First-principles data

## Mg2ZnMnO4 [I-42m]
r2SCAN+U results
average self-force constant of Mg: 213 N/m
average self-force constant of Zn: 172 N/m
average self-force constant of Mn: 174 N/m
average self-force constant of O: 199 N/m

## Ag2HgI4 [I-4]
r2SCAN+rVV10 results
average self-force constant of Ag: 40 N/m
average self-force constant of Hg: 64 N/m
average self-force constant of I: 63 N/m

## AgTi₂ [I4/mmm]
r2SCAN results
average self-force constant of Ti: 142 N/m
average self-force constant of Ag: 76 N/m

## AgO₆TeTi [C2/c]
r2SCAN results
average self-force constant of Ag: 143 N/m
average self-force constant of Ti: 323 N/m
average self-force constant of Te: 685 N/m
average self-force constant of O: 226 N/m

## CuHoS₂ [Pnma]
r2SCAN results
average self-force constant of Ho: 134 N/m
average self-force constant of Cu: 49 N/m
average self-force constant of S: 126 N/m

## Cl₆HoNa₃ [P2₁/c]
r2SCAN+rVV10 results
average self-force constant of Na: 31 N/m
average self-force constant of Ho: 179 N/m
average self-force constant of Cl: 60 N/m

## NaGaO2 [Pna21]
r2SCAN results
average self-force constant of Na: 66 N/m
average self-force constant of Ga: 378 N/m
average self-force constant of O: 232 N/m

## MgO₄Zn₃ [Pmn2₁]
r2SCAN results
average self-force constant of Mg: 214 N/m
average self-force constant of Zn: 178 N/m
average self-force constant of O: 206 N/m

## BaZn(BO3)F [P-6]
r2SCAN results
average self-force constant of Ba: 93 N/m
average self-force constant of Zn: 189 N/m
average self-force constant of B: 627 N/m
average self-force constant of O: 320 N/m
average self-force constant of F: 62 N/m

## AgO₃Ru [R-3]
r2SCAN results
average self-force constant of Ag: 59 N/m
average self-force constant of Ru: 488 N/m
average self-force constant of O: 184 N/m